Q: What does r2SCAN+rVV10 give for C₃₄H₂₂N₆O₁₄Zn₄ in P1̄, no. 2?
A: The CBM effective mass is 9.40 m_e.

Task: estimate the HSE06+D3 result for CuC₂N₃ in Cmcm, no. 63 (+1% uniaxial strain along [001]).
Answer: CBM effective mass 0.44 m_e